Calculated properties

ZrB12 (Fm-3m) was studied in r2SCAN+SOC, where its cell volume V (52 atoms) equals 403.9 Å³ and its volume per atom equals 7.767 Å³.
MnNiSeTe (P3m1) was studied in PBE, where its cell volume V (Z = 1) equals 75.00 Å³.
Within revTPSS, Be4B (P4/nmm) is found to have a cell volume V (10 atoms) of 78.00 Å³.
Within MACE-MPA-0 (machine-learned potential), Mg2CdZnO4 (Pm) is found to have a cell volume V of 106.5 Å³, a number of formula units Z of 1 and a volume per atom of 13.31 Å³.
Within r²SCAN, BaGa2In2O7 (R32) is found to have a cell volume V (hexagonal axes, 36 atoms) of 723.0 Å³ and a volume per atom of 20.08 Å³.
ordered Mg0.75Zn0.25S0.25Te0.75 (R3m) was studied in PBEsol+D3(BJ), where its cell volume V (hexagonal axes, 24 atoms) equals 687.9 Å³ and its volume per atom equals 28.66 Å³.
Ca3AlGa2Si2NbO14 (C2) was studied in PBEsol, where its cell volume V (Z = 2) equals 554.8 Å³.
Within PBEsol, MgHfIr2 (Fm-3m) is found to have a cell volume V of 251.8 Å³ and a number of atoms in the cell of 16.